Simulation summary

- SrLaAu2P2 in P-3m1: DFT-PBEsol conventional cell volume 132.8 Å³, number of formula units Z 1, volume per atom 22.13 Å³
- RbBiFe₂O₅ in P2/c, no. 13: r²SCAN+rVV10 unit cell volume 268.2 Å³, number of atoms in the cell 18
- TbYO₂(OH)₂ in Pm, no. 6: DFT-r2SCAN unit-cell volume 88.96 Å³, number of atoms in the cell 8, volume per atom 11.12 Å³
- MgY₂NiCd in Cmmm, no. 65: DFT-PBEsol cell volume V (20 atoms) 449.0 Å³
- BaCaZr₂O₆ in P4/mmm, no. 123: DFT-PBE conventional cell volume 146.7 Å³, number of formula units Z 1
- In₄BAsSb₄ in R3m, no. 160: vdW-DF-cx volume of the unit cell (hexagonal axes) 925.4 Å³, number of atoms in the cell 30, volume per atom 30.85 Å³
- YPdIn in P6̄2m, no. 189: DFT-r2SCAN unit-cell volume 195.8 Å³, number of atoms in the cell 9, volume per atom 21.76 Å³
- CaMg₂Pt₃ in P4/mmm, no. 123: DFT-HSE06 volume of the unit cell 102.0 Å³, number of atoms in the cell 6
- TiIr₃O₈ in C2/m, no. 12: DFT-PBEsol unit cell volume 253.5 Å³, number of atoms in the cell 24
- Fr5IrO6 in C2/m: DFT-r2SCAN volume of the conventional unit cell 563.5 Å³, number of atoms in the cell 24
- Ca₃PdPt in P2₁/c, no. 14: DFT-r2SCAN cell volume 525.0 Å³, number of atoms in the cell 20
- YGa₃ in I4/mmm, no. 139: PET-OMat-S (machine-learned potential) cell volume (Z = 8) 639.8 Å³
- kusachiite (copper bismuth oxide): DFT-HSE06 unit cell volume (28 atoms) 429.0 Å³
- MgZn2S3 in Imm2: DFT-r2SCAN cell volume 247.0 Å³, number of formula units Z 2
- SiGe in Pmm2, no. 25: SevenNet-l3i5 (machine-learned potential) volume of the conventional unit cell (8 atoms) 175.3 Å³
- LaFe₂BiO₆ in R3̄, no. 148: DFT-PBEsol (remark: not the ground state) unit-cell volume (hexagonal axes, 30 atoms) 443.4 Å³